formula; space group; method; result
NiSnTaO6; P42nm; r2SCAN+U; saturation magnetisation μ_0M_s 0.12 T
Sr2UAmO6; P21/c; r2SCAN+U; saturation magnetisation μ_0M_s 0.51 T
Ba2CePaO6; Fm-3m; r2SCAN; saturation magnetisation μ_0M_s 0.064 T
CrIr3; Pm-3m, No. 221; r2SCAN; "saturation magnetisation μ_0M_s 0.28 T; magnitude of the spin polarisation P at the Fermi energy 46 %; E(lowest non-FM order) − E(FM) 97 meV per magnetic atom"
K2CaAtO6; Fm-3m; r2SCAN; "saturation magnetisation μ_0M_s 0.075 T; spin polarisation at the Fermi level -100 %"
SrYBi; I4/mmm, No. 139; r2SCAN+rVV10; "saturation magnetisation μ_0M_s 0.085 T; spin polarisation at the Fermi level 48 %"
Fr2LiPd3F12; R-3m, No. 166; r2SCAN; saturation magnetisation μ_0M_s 0.039 T
Y4Mg3Ni; P4/mmm, No. 123; r2SCAN; "saturation magnetisation μ_0M_s 0.027 T; spin polarisation at the Fermi level 18 %"
Ni4PdPt4; I4/mmm, No. 139; r2SCAN; "saturation magnetisation μ_0M_s 0.52 T; spin polarisation at the Fermi level -76 %"
TaNi2Pt8; C2/m; r2SCAN; "saturation magnetisation μ_0M_s 0.20 T; spin polarisation at the Fermi level -25 %"
PdInTeO6; P42nm, No. 102; r2SCAN; saturation magnetisation μ_0M_s 0.11 T
Y2MoCrC3; Cm, No. 8; r2SCAN; "saturation magnetisation μ_0M_s 0.11 T; spin polarisation at the Fermi level 21 %"